crystal	space group	theory	result
Mg-Zn compound MgZn2	Cmcm, No. 63	PET-OMat-S (machine-learned potential)	unit cell volume (Z = 4) 203.5 Å³
Cs3TaSe2Po2	Fmm2	r²SCAN	volume of the unit cell (Z = 4) 1514 Å³
Y2RhZn16	R3m	r²SCAN	unit cell volume (hexagonal axes) 878.4 Å³; number of atoms in the cell 57
WNi7	I4/mmm	EAM (force field)	cell volume V (16 atoms) 180.7 Å³
AuCuHgSnS4	I-4, No. 82	HSE06	cell volume 365.6 Å³; number of atoms in the cell 16
titanium vanadium oxide (TiVO4)	I41md, No. 109	PBEsol	volume of the unit cell (Z = 4) 240.9 Å³
Na11Te4F3	I-4m2	r²SCAN	unit cell volume 796.0 Å³; number of formula units Z 2
NaLiTl	Cmcm	r²SCAN	cell volume V (Z = 4) 291.4 Å³; volume per atom 24.28 Å³